At the r²SCAN level, La2Y2OsI4 (space group C2/c, #15) shows a cell volume V of 1354 Å³, a number of formula units Z of 4 and a volume per atom of 37.60 Å³.
According to PBE+D3(BJ), InAl5N3As3 (space group P3m1) has a cell volume V of 195.4 Å³, a number of atoms in the cell of 12 and a volume per atom of 16.28 Å³.